DFT results

Compound	Space group	Theory	Result
Mn5Cr4O12	P-1	r²SCAN+U	unit cell volume (42 atoms) 457.4 Å³; volume per atom 10.89 Å³
NpLi2F8	No. 139	r²SCAN+U	cell volume (22 atoms) 268.0 Å³
Nb7CoBa8O28	No. 8	HSEsol	volume of the conventional unit cell 1721 Å³; number of formula units Z 2; volume per atom 19.56 Å³
Ti6CN5	C2/m	PBE	unit cell volume (Z = 2) 232.1 Å³
cadmium diphosphide (CdP2)	No. 205	r2SCAN	cell volume V (12 atoms) 258.2 Å³
Re2S3Se	No. 156	LDA	cell volume 101.8 Å³; number of formula units Z 1
Bi2CoZr6	No. 189	r2SCAN	unit cell volume 198.5 Å³; number of atoms in the cell 9; volume per atom 22.06 Å³
Sr2YBiSe5	C2	r2SCAN	unit cell volume (Z = 6) 1660 Å³
(S12)(CO2)	R-3m	r²SCAN+rVV10	unit-cell volume (hexagonal axes, 45 atoms) 1111 Å³
Co2CuS3	No. 9	r2SCAN	cell volume V 426.7 Å³; number of formula units Z 4
Zn3Sb2P4	No. 4	r²SCAN+rVV10	unit cell volume 1673 Å³; number of atoms in the cell 72
CuPt-ordered GaInSb2	-	PBEsol	cell volume (hexagonal axes) 379.2 Å³; number of formula units Z 3
ReAlSn	I4mm	SOGGA	unit-cell volume 96.72 Å³; number of formula units Z 2
NiMoSi	No. 62	r2SCAN	unit cell volume 150.6 Å³; number of atoms in the cell 12
C4H10N4Se2	No. 14	HSE06+D3	unit cell volume (Z = 2) 421.5 Å³
InGeTe3	No. 162	rVV10	volume of the conventional unit cell 329.7 Å³; number of formula units Z 2
PdNa2S2	No. 36	r²SCAN+rVV10	unit-cell volume 389.2 Å³; number of atoms in the cell 20; volume per atom 19.46 Å³
rhombohedral perovskite CuLaO3	-	r2SCAN	cell volume V (hexagonal axes, Z = 6) 344.4 Å³
Sc2Nb4C3N3	P-3m1	r2SCAN	cell volume 134.0 Å³; number of atoms in the cell 12
Ta10CoCu	C2/m	HSE06	conventional cell volume (Z = 2) 410.6 Å³
Cu3ScLuLa	No. 139	HSE06	cell volume V (Z = 4) 492.3 Å³; volume per atom 20.51 Å³
Ge2SnCl8	No. 12	vdW-DF-cx	conventional cell volume (22 atoms) 573.0 Å³; volume per atom 26.05 Å³
ZrSe2	Pca21	MACE-MPA-0 (machine-learned potential)	unit cell volume (12 atoms) 280.9 Å³
willemite-II silicon nitride	-	WC	cell volume V 271.8 Å³; number of atoms in the cell 28; volume per atom 9.706 Å³
ScBe4P4	P-3m1	r2SCAN	volume of the conventional unit cell 132.6 Å³; number of formula units Z 1; volume per atom 14.73 Å³
C28H36O2S4Si2	No. 2	r²SCAN+rVV10	cell volume 707.0 Å³; number of atoms in the cell 72
Ta2ZrTe6	No. 12	r²SCAN+rVV10	volume of the conventional unit cell (Z = 2) 510.3 Å³
Mg7NbO16	No. 146	r2SCAN	unit cell volume (hexagonal axes) 717.8 Å³; number of formula units Z 3
In2AgMg8	No. 123	r2SCAN	volume of the conventional unit cell 245.9 Å³; number of formula units Z 1
In3ScB3	No. 160	PBEsol	cell volume V (hexagonal axes, Z = 3) 426.3 Å³
AlBP2	P-6m2	rVV10	unit cell volume 87.09 Å³; number of atoms in the cell 4; volume per atom 21.77 Å³
AlGaRu2Ge	No. 107	r2SCAN	unit cell volume (Z = 2) 137.8 Å³; volume per atom 13.78 Å³